Simulation summary

orthorhombic SrSi₄O₉ (Pbcm, #57)
functional: HSE
calculated band gap E_g: 6.49 eV

orthorhombic LaCeTi₂O₆ (Pmn2₁, #31)
functional: r2SCAN+U shifted to the HSE06 gap
refractive index extrapolated to infinite wavelength: 2.35
electronic dielectric constant: 5.52
optical constant n at 589 nm: 2.90
birefringence Δn at long wavelengths: 0.064
absorption threshold for vertical transitions at α = 1 μm⁻¹: 2.06 eV